DFT results

r²SCAN predicts that orthorhombic CuPdPtSe4 (copper palladium platinum selenide) in Imma has an absorption cross section per particle volume (C_abs/V) for a small sphere immersed in water, 400 to 700 nm of 18 μm²/μm³ and an absorption cross section per particle volume (C_abs/V) for a small sphere immersed in water, 700 to 1350 nm of 5.7 μm²/μm³.

r2SCAN+rVV10 gives tetragonal LaYAs (lanthanum yttrium arsenide) in I4/mmm an absorption cross section per particle volume (C_abs/V) for a small sphere immersed in water, 400 to 700 nm of 21 μm²/μm³ and an absorption cross section per particle volume (C_abs/V) for a small sphere immersed in water, 700 to 1350 nm of 6.1 μm²/μm³.